crystal & symmetry & method & result \\
\hline
Ca6GeAsN2 & P42/mnm & r²SCAN & conventional cell volume 431.8 Å³; number of formula units Z 2 \\
Ta & Im-3m, cubic & GGA-PBE & cell volume 36.55 Å³; number of atoms in the cell 2 \\
Ti$_2$VPtN & P4/mmm, tetragonal & r²SCAN & unit cell volume 65.43 Å³; number of atoms in the cell 5 \\
Cd$_3$Zn$_2$Te$_5$ & R3m, rhombohedral & WC & volume of the conventional unit cell (hexagonal axes) 961.9 Å³; number of formula units Z 3 \\
LiYSTe & P3m1, trigonal & GGA-PBEsol & cell volume 103.2 Å³; number of formula units Z 1 \\
SnSi$_2$O$_6$ & C222, orthorhombic & MACE-MPA-0 (machine-learned potential) & unit-cell volume (Z = 2) 296.7 Å³ \\
V$_2$NP & R-3m, rhombohedral & PET-OMat-S (machine-learned potential) & unit cell volume (hexagonal axes, 12 atoms) 134.9 Å³ \\
Pt$_4$Ag$_2$Se$_3$S$_3$ & P3m1, trigonal & SOGGA & volume of the unit cell 222.8 Å³; number of formula units Z 1 \\
KSrMo$_2$O$_6$ & I-4m2, tetragonal & r²SCAN+U & unit-cell volume 251.8 Å³; number of formula units Z 2 \\
BiSbTeSe$_2$ & R-3m, rhombohedral & r²SCAN+D4 & unit cell volume (hexagonal axes, Z = 6) 908.4 Å³ \\
Zr$_3$TiO$_8$ & Amm2, orthorhombic & r²SCAN & volume of the unit cell 263.7 Å³; number of formula units Z 2 \\
NaAgGa2S4 & I-42m & r²SCAN & volume of the unit cell (Z = 2) 353.0 Å³ \\
Sr2AlVO6 & Fm-3m & N12 & conventional cell volume 429.5 Å³; number of formula units Z 4 \\
HfTaRu2O8 & C2/m & SevenNet-0 (machine-learned potential) & unit cell volume 280.5 Å³; number of formula units Z 2 \\
NaYTl$_2$Cl$_6$ & R-3, rhombohedral & r²SCAN & volume of the conventional unit cell (hexagonal axes, Z = 3) 876.6 Å³ \\
FeSi-type CrSi & - & r²SCAN0 & cell volume V 101.5 Å³; number of atoms in the cell 8 \\
V$_5$Se$_4$ & I4/m, tetragonal & GGA-PBEsol & unit cell volume 276.0 Å³; number of atoms in the cell 18; volume per atom 15.33 Å³ \\
Cd$_3$SeTe$_2$ & P3m1, trigonal & PET-MAD-S 1.6 (machine-learned potential) & cell volume (6 atoms) 198.4 Å³; volume per atom 33.07 Å³ \\
BeZnSe2 & R3m & HSE & unit cell volume (hexagonal axes, Z = 3) 240.7 Å³ \\
MgZnO$_2$ & P3m1, trigonal & PBEsol+D3 & cell volume 47.09 Å³; number of formula units Z 1 \\
CdGaON & Pca21 & HSE & volume of the conventional unit cell (Z = 4) 214.7 Å³; volume per atom 13.42 Å³ \\
HfCoNiSi$_2$ & C2/m, monoclinic & SevenNet-l3i5 (machine-learned potential) & volume of the unit cell (Z = 4) 270.3 Å³ \\
ScAlN$_2$ & P4/nmm, tetragonal & MS-PBEl & cell volume V 81.51 Å³; number of formula units Z 2; volume per atom 10.19 Å³ \\
PtGeSi & I-4m2, tetragonal & GGA-PBEsol & unit cell volume 100.2 Å³; number of formula units Z 2 \\